Calculated properties

1. Cu2In2S3Te in C2: r2SCAN meta-GGA unit-cell volume 371.9 Å³, number of atoms in the cell 16
2. AcSiBO5 in P3121: r2SCAN meta-GGA unit cell volume (24 atoms) 291.4 Å³
3. InGaAsBi in P-4m2: PET-OMat-S (machine-learned potential) unit cell volume 252.8 Å³, number of atoms in the cell 8, volume per atom 31.60 Å³
4. AuInSe2 in R-3m: PET-OMAD-S (machine-learned potential) cell volume (hexagonal axes) 326.1 Å³, number of formula units Z 3
5. In3PSb2 in Imm2, No. 44: DFT (PBEsol) volume of the unit cell (Z = 2) 375.3 Å³
6. RuTiSi4 in R-3m: DFT (PBE) unit cell volume (hexagonal axes, 18 atoms) 282.5 Å³
7. Hg5Se4Te in R3m, No. 160: DFT-LDA unit cell volume (hexagonal axes) 878.0 Å³, number of formula units Z 3
8. elpasolite Cs2NaBiF6 in Fm-3m, No. 225: r2SCAN meta-GGA unit-cell volume 768.0 Å³, number of atoms in the cell 40, volume per atom 19.20 Å³
9. YReB4 in Pbam, No. 55: r2SCAN meta-GGA unit cell volume (24 atoms) 248.4 Å³
10. Sb7O5F11 in C2: r2SCAN meta-GGA volume of the unit cell 734.6 Å³, number of formula units Z 2
11. Co2Zn2Ge in P-3m1, No. 164: r2SCAN meta-GGA cell volume V 66.33 Å³, number of formula units Z 1, volume per atom 13.27 Å³
12. C2H6Te6 in P21/c, No. 14: r2SCAN+D3(BJ) volume of the unit cell 601.0 Å³, number of formula units Z 2, volume per atom 21.46 Å³